First-principles data

According to vdW-DF-cx, In2SrF4 (space group I4/mmm) has a cell volume V (Z = 2) of 262.6 Å³ and a volume per atom of 18.75 Å³.

At the PET-OMat-S (machine-learned potential) level, LiAuTe (space group Cmcm) (remark: doubtful) shows a unit cell volume (Z = 4) of 296.0 Å³.

According to PET-OMat-S (machine-learned potential), CoPt2Ni3 (space group P3m1) has a volume of the unit cell (Z = 1) of 76.38 Å³.

At the r²SCAN level, rock-salt LaN shows a unit-cell volume of 148.9 Å³ and a number of formula units Z of 4.

According to r²SCAN+rVV10, CaLa2SnO6 (space group P21/c) has a unit cell volume of 283.8 Å³, a number of atoms in the cell of 20 and a volume per atom of 14.19 Å³.

At the sX-LDA level, AuSnSb (space group F-43m) shows a unit cell volume of 305.1 Å³ and a number of atoms in the cell of 12.

At the r²SCAN+rVV10 level, CsZnSb (space group P63/mmc) shows a cell volume of 213.9 Å³, a number of atoms in the cell of 6 and a volume per atom of 35.65 Å³.

At the r²SCAN+rVV10 level, KAgCu2Cl4 (space group I222) shows a volume of the conventional unit cell (16 atoms) of 373.1 Å³.

At the r²SCAN level, ScInW2N6 (space group Pm) shows a unit-cell volume (10 atoms) of 141.5 Å³.

According to PBEsol, SrAs2S6 (space group P-31m) has a cell volume of 208.2 Å³ and a number of formula units Z of 1.

At the PBEsol level, CaHgBr2 (space group R-3m) shows a cell volume V (hexagonal axes) of 419.2 Å³ and a number of formula units Z of 3.

At the PBEsol level, SrMgCu2Zn2 (space group P-3m1) shows a conventional cell volume (6 atoms) of 113.9 Å³.

At the HSE06 level, Au6CuAgSn6 (space group R3) shows a cell volume (hexagonal axes) of 961.1 Å³ and a number of formula units Z of 3.

According to r²SCAN, CdSc2In (space group C2/m) has a conventional cell volume of 176.5 Å³ and a number of atoms in the cell of 8.

At the PBE level, CaGeO3 (space group R-3c) shows a cell volume (hexagonal axes, Z = 6) of 446.9 Å³ and a volume per atom of 14.90 Å³.

According to PET-MAD-S 1.6 (machine-learned potential), sphalerite (ZnS) has a cell volume V (Z = 4) of 156.6 Å³.